Pt2Sc2O7 (Fd-3m), at 600 K
functional: r2SCAN meta-GGA
50% thermal conductivity accumulation frequency at 100 nm grain size: 81 cm^-1
90% thermal conductivity accumulation frequency at 100 nm grain size: 195 cm^-1

Li<sub>2</sub>NbO<sub>6</sub>Ta (R3), Sn<sub>Ta</sub> defect
functional: the study of a defect (r2SCAN, against HSE06's band edges, with one trapped carrier's self-interaction removed)
ΔE<sub>f</sub> of the defect at midgap under optimal growth conditions for its formation: 0.57 eV

LiIO3 (P42/n)
functional: r2SCAN meta-GGA
number of electrons in occupied 5p states per I atom: 2.3
barycentre of the filled part of the I 5p band referenced to the valence band edge E<sub>v</sub>: -4.66 eV
number of electrons in occupied 2p states per O atom: 5.0
barycentre of the filled part of the O 2p band referenced to the valence band edge E<sub>v</sub>: -1.90 eV

AgO (silver(I,III) oxide) (P4<sub>2</sub>/mmc)
functional: BLYP
lowest optical phonon frequency at Γ (imaginary shown as negative): 117.1 cm^-1

Al<sub>21</sub>Pt<sub>8</sub> (I4<sub>1</sub>/a)
functional: r2SCAN meta-GGA
avg. Bader charge (Pt): -4.55 e
avg. Bader charge (Al): 1.73 e

Cs<sub>2</sub>O<sub>7</sub>Pu<sub>2</sub>Sr (I4/mmm)
functional: r2SCAN meta-GGA
average volume per atom: 18.4 Å³/atom

LaPdBN (P4/nmm)
functional: r2SCAN meta-GGA
elastic modulus c<sub>11</sub>: 202 GPa
elastic modulus c<sub>12</sub>: 128 GPa
elastic modulus c<sub>13</sub>: 108 GPa
elastic modulus c<sub>33</sub>: 268 GPa
elastic modulus c<sub>44</sub>: 62.6 GPa
elastic modulus c<sub>66</sub>: 101 GPa

CoH10As4O16 (P-1)
functional: r2SCAN+U+rVV10
H–O nearest-neighbor distance: 0.98 angstrom
As–O nearest-neighbor distance: 1.66 angstrom
Co–O nearest-neighbor distance: 2.04 angstrom

NbS3 (P21/m)
functional: r2SCAN+rVV10
average volume per atom: 18.2 Å³/atom

S<sub>3</sub>SbY (P2<sub>1</sub>/m)
functional: r2SCAN+rVV10
average volume per atom: 23.0 Å³/atom

Ir<sub>3</sub>Ti<sub>2</sub>Zr<sub>3</sub> (P6<sub>3</sub>/mcm)
functional: r2SCAN meta-GGA
absolute value of the spin moment μ<sub>S</sub> at the Ti site (SOC included): 0.23 Bohr magnetons

AsBeLi (P4/nmm)
functional: the relaxation of a second structure type (r2SCAN+rVV10)
change in DFT band gap on going to the half-Heusler structure: -0.10 eV
volumetric change ΔV/V on adopting the C1_b (half-Heusler) structure: -0.6 %

Rh<sub>2</sub>ScSi<sub>2</sub> (I4/mmm)
functional: r2SCAN meta-GGA
V<sub>zz</sub>(Sc): -1.20 ×10²¹ V/m²
Sc quadrupolar asymmetry parameter η<sub>Q</sub>: 0.00
magnitude of the Sc quadrupole coupling constant: 6.37 MHz
highest Sc NQR frequency: 1.36 MHz
V<sub>zz</sub>(Rh): 0.69 ×10²¹ V/m²
Rh quadrupolar asymmetry parameter η<sub>Q</sub>: 0.00

CrOCl (chromium(III) oxychloride) (Pmmn)
functional: r2SCAN meta-GGA
formation energy: -2.02 eV/atom
measured: formation enthalpy = -139 kcal/mol

Zr3AuZn2 (P4/mmm)
functional: HSE06 hybrid DFT
calculated E<sub>g</sub>: 0.00 eV

ThSi2-type yttrium disilicide, (110)-plane biaxial strain: +1%, cell clamped out of plane
functional: HSE06 hybrid DFT
N(E) within ~0.2 eV of E<sub>F</sub>: 0.266 states/eV per atom
strain energy per atom: 2.400 meV/atom
⟨σ<sub>∥</sub>⟩ (tension positive): 2.075 GPa